DFT results

Cu2I6InNa (space group C2) | r2SCAN+rVV10 | unit cell volume: 657.6 Å³ | number of atoms in the cell: 20
Ba2OI2 (space group Ibam) | HSE06 | volume of the unit cell: 733.2 Å³ | number of atoms in the cell: 20
Cs2MoS4 (space group Pnma) | r2SCAN+rVV10 | unit-cell volume: 915.9 Å³ | number of atoms in the cell: 28
BiF2Se2Y (space group Pm) | vdW-DF3-opt1 | unit-cell volume: 119.8 Å³ | number of atoms in the cell: 6 | volume per atom: 19.97 Å³
K2SrNi4Ge4 (space group I4/mmm) | r2SCAN+rVV10 | conventional cell volume: 454.3 Å³ | number of atoms in the cell: 22
B2 ScPt (space group Pm-3m) | PET-MAD-S 1.6 (machine-learned potential) | unit cell volume (Z = 1): 35.30 Å³
GeO8Zr3 (space group I-42m) | PBEsol | volume of the conventional unit cell: 260.6 Å³ | number of atoms in the cell: 24 | volume per atom: 10.86 Å³
Mg2ZrCu (space group Cmcm) | SevenNet-l3i5 (machine-learned potential) | unit-cell volume: 307.8 Å³ | number of atoms in the cell: 16